Calculated properties

We ran r2SCAN+rVV10 on tetragonal KAgAl2Cl8 (space group No. 82) and found that its net moment is 0.00 μB/formula unit.

We ran HSEsol on monoclinic Ag8In8Te15S (space group No. 5) and found that its net moment is 0.00 μB/formula unit.

We ran RPBE on In2VCS (space group P-6m2) (remark: another spin order may be lower) and found that its net moment is 0.70 μB/formula unit.

When post-spinel NaV2O4 is calculated with r2SCAN+U, the net moment is 3.00 μB/formula unit.

We ran r2SCAN meta-GGA on tetragonal Sc7Zr8Al5 (space group No. 83) (remark: the magnetic order is undecided) and found that its net moment is 1.74 μB/formula unit.

We ran r2SCAN+rVV10 on tetragonal NaBa2BiO (space group No. 123) and found that its net moment is 0.00 μB/formula unit.

We ran r2SCAN meta-GGA on AlSiCN (space group Pmc21) and found that its net moment is 0.00 μB/formula unit.

We ran r2SCANh on hexagonal NaNbO2 (space group No. 194) and found that its net moment is 0.00 μB/formula unit.

When orthorhombic BiOF (space group No. 62) is calculated with HSE06 hybrid DFT, the net moment is 0.00 μB/formula unit.

We ran r2SCAN meta-GGA on YbAgAs (space group P-62m) and found that its net moment is 0.00 μB/formula unit.

We ran DFT (PBEsol) on orthorhombic ThRhC2 (space group No. 38) and found that its net moment is 0.00 μB/formula unit.

We ran PBE+U on Eu3ReB7 (space group Cmcm) (remark: another spin order may be lower) and found that its net moment is 20.6 μB/formula unit.

When RbInSb (space group C2/m) is calculated with r2SCAN+rVV10, the net moment is 0.00 μB/formula unit.

We ran HSE06+D3(BJ) on Fe2WMoS8 (space group Imm2) (remark: another spin order may be lower) and found that its net moment is 4.00 μB/formula unit.

When orthorhombic Zr3Co (space group No. 63) is calculated with DFT (PBEsol), the net moment is 0.00 μB/formula unit.

We ran r2SCAN+rVV10 on monoclinic NiTi2Te5 (space group No. 6) and found that its net moment is 0.00 μB/formula unit.

We ran PBE+U on orthorhombic KCdFeF6 (space group No. 74) and found that its net moment is 0.00 μB/formula unit.

We ran r2SCAN+U on SrCu4F12 (space group Immm) and found that its net moment is 0.00 μB/formula unit.

When tetragonal Ca2Cu2CoO2S2 (space group No. 139) is calculated with HSE06 hybrid DFT (remark: doubtful; another spin order may be lower), the net moment is 3.00 μB/formula unit.

When hexagonal CsTc3Sb5 (space group No. 191) is calculated with r2SCAN meta-GGA, the net moment is 4.56 μB/formula unit.

When MgBe5N4 (space group P21/m) is calculated with DFT (PBE), the net moment is 0.00 μB/formula unit.

We ran r2SCAN+rVV10 on AlSeBr (space group P3m1) and found that its net moment is 0.00 μB/formula unit.

We ran r2SCAN+U+rVV10 on monoclinic Tl3Mn2Br8 (space group No. 12) and found that its net moment is 9.00 μB/formula unit.

When triclinic HfFeCu2 (space group No. 1) is calculated with r2SCAN meta-GGA (remark: the magnetic order is undecided), the net moment is 1.8 μB/formula unit.

When BiSnNb2S4 (space group R-3m) is calculated with r2SCAN+rVV10, the net moment is 0.00 μB/formula unit.

When tetragonal Li4Y3SbF16 (space group No. 81) is calculated with r2SCAN meta-GGA, the net moment is 0.00 μB/formula unit.

When tetragonal CuBS2 (space group No. 92) is calculated with r2SCAN+rVV10, the net moment is 0.00 μB/formula unit.

When SrV3O8 (space group C2/m) is calculated with r2SCAN+U, the net moment is 1.00 μB/formula unit.

When monoclinic NiVO4 (space group No. 12) is calculated with DFT-LDA, the net moment is 0.59 μB/formula unit.

We ran r2SCAN+U on alpha-MnSe and found that its net moment is 0.00 μB/formula unit.

We ran r2SCAN meta-GGA on CuMoO4-III and found that its net moment is 0.00 μB/formula unit.

When tetragonal Rb2KScF6 (space group No. 87) is calculated with DFT (PBE), the net moment is 0.00 μB/formula unit.